Computed values

| compound | space group | functional | result |
|---|---|---|---|
| monoclinic beryllium aluminum sulfide (Be$_{2}$Al$_{2}$S$_{5}$) | C2/c | r2SCAN+rVV10 | cell volume V (Z = 4) 583.2 Å³; volume per atom 16.20 Å³ |
| rhombohedral Sc$_{4}$IrCoFe$_{2}$ intermetallic | R-3m | DFT-PBEsol | cell volume V (hexagonal axes, Z = 3) 357.5 Å³; volume per atom 14.90 Å³ |
| monoclinic ScHfCo intermetallic | C2/m | DFT (r2SCAN) | cell volume V 223.7 Å³; number of formula units Z 4 |
| orthorhombic HfGe$_{3}$O$_{8}$ | Immm | DFT-PBEsol | cell volume V (24 atoms) 245.5 Å³ |
| ZrNiSn half-Heusler | - | MS2 | cell volume V (12 atoms) 224.4 Å³ |
| BaNb3O6 | R3m | DFT-PBE | cell volume V (hexagonal axes) 385.0 Å³; number of formula units Z 3 |
| triclinic Mg$_{4}$Hg$_{2}$TeS$_{5}$ | P1 | DFT (r2SCAN) | cell volume V (12 atoms) 303.1 Å³ |
| tetragonal Y$_{3}$Bi$_{4}$O$_{8}$Cl$_{5}$ | P4mm | DFT (r2SCAN) | cell volume V (Z = 1) 355.0 Å³; volume per atom 17.75 Å³ |
| TaRu2RhAl2 | P4mm | DFT-PBEsol | cell volume V 84.45 Å³; number of atoms in the cell 6 |
| Li2MgSiTe4 | I-4 | DFT (r2SCAN) | cell volume V 493.9 Å³; number of formula units Z 2; volume per atom 30.87 Å³ |
| triclinic CsBiAsF$_{7}$ | P1 | PBE0 | cell volume V (Z = 1) 205.8 Å³; volume per atom 20.58 Å³ |
| rhombohedral scandium indium oxide (ScInO$_{2}$) | R-3m | r2SCAN+rVV10 | cell volume V (hexagonal axes, 12 atoms) 169.9 Å³ |
| LaRuPdSi2 | I-4m2 | DFT (r2SCAN) | cell volume V 178.8 Å³; number of formula units Z 2 |
| TiNH | F-43m | r2SCAN+rVV10 | cell volume V 100.4 Å³; number of formula units Z 4 |
| AlB2-type ScB$_{2}$ | - | B3LYP | cell volume V 30.36 Å³; number of atoms in the cell 3; volume per atom 10.12 Å³ |
| tetragonal yttrium vanadium sulfide (YVS$_{4}$) | I4$_{1}$/a | DFT-PBEsol | cell volume V 502.8 Å³; number of formula units Z 4 |
| orthorhombic LaMgIn intermetallic | Imma | DFT (r2SCAN) | cell volume V 324.7 Å³; number of formula units Z 4 |
| hexagonal WMo$_{3}$Ru$_{4}$ intermetallic | P-6m2 | OFR2 | cell volume V 115.6 Å³; number of formula units Z 1 |
| cubic EuPb$_{3}$ intermetallic | Pm-3m | DFT-PBE | cell volume V 122.8 Å³; number of formula units Z 1 |
| rhombohedral sodium niobium sulfide (NaNbS$_{3}$) | R-3 | DFT-PBEsol | cell volume V (hexagonal axes, 30 atoms) 663.7 Å³ |
| Cd4SnS3Se2 | Imm2 | DFT (r2SCAN) | cell volume V 442.0 Å³; number of atoms in the cell 20 |
| cubic Kr | Fm-3m | HSE06+D3 | cell volume V 223.6 Å³; number of atoms in the cell 4 |
| orthorhombic BaPdBi intermetallic | Pnma | DFT (r2SCAN) | cell volume V (Z = 4) 346.3 Å³ |
| tetragonal barium strontium indium oxide (Ba$_{2}$SrInO) | P4/mmm | DFT-PBEsol | cell volume V 151.5 Å³; number of atoms in the cell 5; volume per atom 30.30 Å³ |
| SnTe | I4/m | r2SCANh | cell volume V (Z = 8) 577.6 Å³; volume per atom 36.10 Å³ |
| orthorhombic strontium aluminum phosphide (Sr$_{3}$AlP$_{3}$) | Pnma | DFT (r2SCAN) | cell volume V (Z = 4) 740.0 Å³; volume per atom 26.43 Å³ |
| TiO$_{2}$(B) | C2/m | DFT-PBEsol | cell volume V 283.9 Å³; number of formula units Z 8 |
| orthorhombic TaAsTe | Immm | DFT (r2SCAN) | cell volume V (Z = 4) 254.5 Å³ |
| tetragonal aluminum sulfide (Al$_{2}$S$_{3}$) | I4$_{1}$md | AM05 | cell volume V 479.5 Å³; number of atoms in the cell 20 |
| CaNi2PtAl2 | Cmmm | DFT (LDA) | cell volume V (Z = 2) 181.0 Å³; volume per atom 15.08 Å³ |
| tetragonal barium zirconium tin oxide (Ba$_{2}$ZrSnO$_{6}$) | P4/mmm | RPBE | cell volume V 153.7 Å³; number of formula units Z 1; volume per atom 15.37 Å³ |
| hexagonal Mg$_{2}$ZnBN$_{3}$ | P6$_{3}$/mmc | PET-OMat-S (machine-learned potential) | cell volume V 173.6 Å³; number of formula units Z 2 |